Calculated properties

r2SCAN+rVV10 run on IrVTe4 [Pmn2_1] finished: interlayer spacing in the crystal = 6.40 Å, closest interlayer contact distance = 3.78 Å
DFT-r2SCAN run on WIr3 on 4H-SiC(0001) finished: interfacial energy = 0.95 J m⁻²
DFT-HSE06 run on NaAlSe2(100) [I4/mcm], t_film = 3.8 Å finished: calculated direct band gap = 3.891 eV
DFT-PBEsol run on CsBaBr3 [I4/mcm] finished: minimum optical phonon frequency ω_min at the Γ point (imaginary modes negative) = -27.44 cm^-1, mean clamped-ion dielectric constant = 2.884, mean long-wavelength refractive index = 1.698, refractive index difference n_e − n_o = 0.026
DFT-r2SCAN run on Mn3Pd5CuPb [C2/m] finished: largest atom-resolved magnetic moment = 4.15 μB, net magnetization = 0.00 T, abs((N_↑ − N_↓)/(N_↑ + N_↓)) at E_F = 0.00 %, FM stabilisation energy against the most favourable competing order = -141 meV per magnetic atom
DFT-r2SCAN run on SrRhO3 [Pnma] finished: net magnetization = 0.19 T, spin polarization at the Fermi level = -100 %
DFT-r2SCAN run on Ni3Pb [Pm-3m] finished: DOS near E_F (about ±0.4 eV) = 0.841 states/eV per atom
DFT-r2SCAN run on AgOsCl6 [P42/m] finished: DOS effective mass m_d* of the conduction band = 5.3 mₑ, N_C (300 K) = 3e+20 cm^-3, separation between the lowest conduction band and the next one of the same spin = 0.00 eV, valence-band hole effective mass = 6.7 mₑ, hole DOS effective mass = 7.5 mₑ, effective density of states in the valence band at room temperature = 5.1e+20 cm^-3
DFT-r2SCAN run on Ho2Au [Pnma] finished: imaginary part of the interband dielectric function at 3 eV = 9.5, imaginary part of the interband dielectric function at 5 eV = 5.5
DFT-r2SCAN run on BaGaBO3F2 [P6_3/m], Y-for-Ba substitution, 1 out of 6 finished: a-axis length = 4.885 Å, lattice constant c = 9.664 Å, mean distance between the dopant and its 12 nearest neighbours = 2.752 Å, relative change in volume per atom = 0.334 %
DFT-r2SCAN run on YScNiPt [F-43m] finished: 400–700 nm absorption cross section per volume of a sphere in water in the small-particle limit = 26 μm²/μm³, 700–1350 nm absorption cross section per volume of a sphere in water in the small-particle limit = 7.8 μm²/μm³
DFT-r2SCAN run on FrIF4 [I4/mcm] finished: energy above hull (E_hull) = 0.0 meV per atom, crystallographic density D_x = 4.67 g/cm³, ΔH_f (incl. SOC) = -2.020 eV atom⁻¹
DFT-r2SCAN run on HfZr2Ni2Pd2As4 [Pm] finished: heat of formation = -0.88 eV atom⁻¹
PET-OMat-S (machine-learned potential) run on BaRuAs [P4/nmm], +2% equibiaxial strain in (001) (remark: without LO-TO splitting) finished: highest optical phonon frequency at Γ = 239 cm^-1
DFT-r2SCAN run on Y4Ga2O9 [Pbcn] finished: distance between the nearest gallium and oxygen atoms = 1.87 Å, distance between the nearest yttrium and oxygen atoms = 2.22 Å
DFT-PBEsol run on Al2Si2O7 [C2/m] finished: transverse sound velocity v_t of the polycrystalline aggregate = 4.821 km s⁻¹, θ_D from elastic constants = 751.9 K
DFT-r2SCAN run on Ir2CoGe4 [C2/m] finished: closest atom–atom distance = 2.352 Å
r2SCAN+rVV10 run on BaZnCl4 [Pbcn], at a temperature of 300 K finished: wavenumber below which vibrational modes carry 50% of the heat current = 30 cm^-1, wavenumber below which vibrational modes carry 90% of the heat current = 89 cm^-1
r2SCAN and r2SCAN+rVV10 run on Ca2CdAs2 [Cmc2_1] finished: largest electro-optic tensor element r_ij = 2.97 pm/V, largest product of the cubed refractive index and the Pockels coefficient = 79.4 pm/V, maximum n³r/ε with ε along the applied field = 4.44 pm/V
DFT-r2SCAN run on MgZrN2 [I41/amd], (101) surface, ending in MgN over ZrN finished: isotropic surface stress f (tensile positive) = -0.9 N/m
r2SCAN+rVV10 run on Au3F8(100) [P2_1/c], top layer F, then F, F and Au finished: γ_surf = 0.25 J m⁻²
DFT-r2SCAN run on breathing pyrochlore CuInCr4S8 finished: V_zz at the Cu nucleus = 0.37 ×10²¹ V/m², electric field gradient asymmetry η at the copper nucleus = 0.00, unsigned quadrupole coupling constant (QCC) of Cu = 1.97 MHz, highest Cu NQR frequency = 0.983 MHz, V_zz at the In nucleus = 0.44 ×10²¹ V/m², electric field gradient asymmetry η at the indium nucleus = 0.00
DFT-r2SCAN run on Ba4Zr3TiO12 [P4/mmm] finished: C11 = 317 GPa, C12 = 89.9 GPa, C13 = 89.9 GPa, C33 = 319 GPa, C44 = 97.5 GPa, C66 = 97.9 GPa
optB88-vdW run on Mg3Sr [Fm-3m] finished: heat of formation = -0.04 eV atom⁻¹
DFT-r2SCAN run on cubic spinel ZnIn2O4 finished: heat of formation = -1.76 eV atom⁻¹
r2SCAN+rVV10 run on ZnIn2Te4 [I-4] finished: F_vib including zero-point energy at 50 K = 19 meV per atom, F_vib including zero-point energy at 100 K = 12 meV per atom, F_vib including zero-point energy at 200 K = -18 meV per atom, F_vib including zero-point energy at 298 K = -58 meV per atom, F_vib including zero-point energy at 600 K = -228 meV per atom, F_vib including zero-point energy at 1000 K = -512 meV per atom
r2SCAN+U run on VSb2F8 [C2/c] finished: energy above hull (E_hull) = 107 meV per atom, crystallographic density D_x = 3.75 g/cm³, ΔH_f (incl. SOC) = -2.559 eV atom⁻¹
optB86b-vdW run on Ba3IrAu [P2_1/m] finished: crystallographic density D_x = 7.66 g/cm³, E_hull (compound itself excluded from the hull) = 35 meV per atom, total density of states (TDOS) at E_F = 0.84 per eV per atom
optB86b-vdW run on RhAuCu4 [F-43m] finished: calculated band-gap energy = 0.00 eV
DFT-r2SCAN run on TaNb2Ir [Ama2] finished: ρλ product along the least favorable axis = 16.2 ×10⁻¹⁶ Ω m²
DFT (LDA) run on MgCuGa [I4mm] finished: mean atomic volume = 14.9 Å^3/atom
DFT-r2SCAN run on BaYAgO3 [P2_1/m] finished: C46 = 0.5 GPa